First-principles data

When Si on the Cu site (Si_Cu) in Cu2 Hg1 S4 Si1 [Pmn2₁, no. 31] is calculated with hybrid DFT (HSE06), the (+3/+1) thermodynamic transition level above the valence band edge is 0.52 eV and the (+3/+1) thermodynamic transition level below the conduction band edge is 1.12 eV.

When S-site F (F_S) in Ag1 Bi1 S2 [R3̄m, no. 166] is calculated with r2SCAN with HSE06 band edges (remark: further charges may be stable), the (+1/-1) thermodynamic transition level above the valence band edge is 1.02 eV and the (+1/-1) thermodynamic transition level below the conduction band edge is 0.09 eV.

We ran hybrid DFT (HSE06) on Cl on O's site in Au2O(SeO3)2 [Pba2] (site 2a at 0 0 0.69) and found that its (+1/0) thermodynamic transition level above the valence band edge is 1.97 eV, its donor ionization energy (+1/0) is 1.02 eV, its acceptor ionization energy (0/-1) is 2.29 eV and its (0/-1) thermodynamic transition level below the conduction band edge is 0.70 eV.

When Sb on Sn's site in BiSnBS4 [P21] is calculated with r2SCAN+rVV10 with HSE06 band edges, the (+1/-1) thermodynamic transition level above the valence band edge is 1.49 eV and the (+1/-1) thermodynamic transition level below the conduction band edge is 0.56 eV.

When the Ba–Li complex (Ba_Hf–Liᵢ) in m-HfO₂ is calculated with PBE0 (remark: the host may rearrange around Ba_Hf–Li_i(+1)), the (+1/-1) thermodynamic transition level above the valence band edge is 1.77 eV.

We ran DD-RSH-CAM on an As-site vacancy (V_As) in As1 Ca8 I4 P3 [R3̄m, no. 166] (remark: further charges may be stable) and found that its (+3/+2) thermodynamic transition level above the valence band edge is 0.16 eV, its (+3/+2) thermodynamic transition level below the conduction band edge is 2.58 eV, its (+2/+1) thermodynamic transition level above the valence band edge is 1.13 eV and its (+2/+1) thermodynamic transition level below the conduction band edge is 1.62 eV.

When In-site P (P_In) in glassy O₀.₆In₀.₄ (mean of the individual site values) is calculated with hybrid DFT (HSE06) (remark: this method failed its lab check; a learned potential made the glass; only 1 of 6 sites gave a value), the (+2/0) thermodynamic transition level above the valence band edge is 2.55 eV.

We ran hybrid DFT (HSE06) on Cl-site S (S_Cl) in C₇H₆Cl₂N₄ [P2₁/c, no. 14] (Wyckoff 4e, x = 0.39, y = 0.1, z = 0.78) and found that its (+1/0) thermodynamic transition level above the valence band edge is 0.69 eV, its donor ionization energy (+1/0) is 2.96 eV, its acceptor ionization energy (0/-1) is 2.27 eV and its (0/-1) thermodynamic transition level below the conduction band edge is 1.38 eV.

When a F-site vacancy (V_F) in F7 Nb1 Sn1 [P2₁/m, no. 11] (Wyckoff 2e, x = 0.38, y = 0.25, z = 0.42) is calculated with DD-RSH-CAM (remark: By its imaginary polar vibration the perfect crystal would distort at 0 K, and these numbers are for the undistorted form), the (+1/0) thermodynamic transition level above the valence band edge is 3.59 eV, the donor ionization energy (+1/0) is 2.38 eV, the acceptor ionization energy (0/-1) is 5.66 eV and the (0/-1) thermodynamic transition level below the conduction band edge is 0.30 eV.

When the F–H complex (F_O–Hᵢ) in wurtzite ZnO is calculated with hybrid DFT (HSE06) (remark: F_O–H_i(+2) is lower with its parts further apart), the (+2/0) thermodynamic transition level above the valence band edge is 2.42 eV and the (+2/0) thermodynamic transition level below the conduction band edge is 0.11 eV.

When Te-site Sb (Sb_Te) in Bi1 Ga1 O6 Te1 [P312, no. 149] is calculated with hybrid DFT (HSE06), the acceptor ionization energy (0/-1) is 0.01 eV and the (0/-1) thermodynamic transition level below the conduction band edge is 3.57 eV.

We ran hybrid DFT (HSE06) on interstitial Se (Seᵢ) in Al2 Mg1 Se4 [R3̄m, no. 166] (remark: further charges may be stable) and found that its (0/-2) thermodynamic transition level above the valence band edge is 1.56 eV and its (0/-2) thermodynamic transition level below the conduction band edge is 0.52 eV.

We ran hybrid DFT (HSE06) on a Ti-site vacancy (V_Ti) in ordered Hf₀.₈₇₅Ti₀.₁₂₅O₂ [P1, no. 1] and found that its acceptor ionization energy (0/-1) is 1.80 eV and its (0/-1) thermodynamic transition level below the conduction band edge is 2.95 eV.

When an As-site vacancy (V_As) in As1 Cd1 P1 Si1 [I2₁2₁2₁, no. 24] is calculated with hybrid DFT (HSE06), the (+3/+2) thermodynamic transition level above the valence band edge is 0.13 eV, the (+3/+2) thermodynamic transition level below the conduction band edge is 1.71 eV, the (+2/+1) thermodynamic transition level above the valence band edge is 0.14 eV, the (+2/+1) thermodynamic transition level below the conduction band edge is 1.71 eV, the (+1/0) thermodynamic transition level above the valence band edge is 0.58 eV and the donor ionization energy (+1/0) is 1.27 eV.

When a Sc-site vacancy (V_Sc) in wolframite-type ScTaO₄ is calculated with hybrid DFT (HSE06) (remark: further charges may be stable), the (+2/+1) thermodynamic transition level above the valence band edge is 1.42 eV, the (+2/+1) thermodynamic transition level below the conduction band edge is 4.40 eV, the (+1/-3) thermodynamic transition level above the valence band edge is 1.59 eV and the (+1/-3) thermodynamic transition level below the conduction band edge is 4.23 eV.

When S-site O (O_S) in tetragonal SiS₂ [I4̄2d, no. 122] is calculated with r2SCAN with HSE06 band edges, the (+1/0) thermodynamic transition level above the valence band edge is 0.20 eV and the donor ionization energy (+1/0) is 4.00 eV.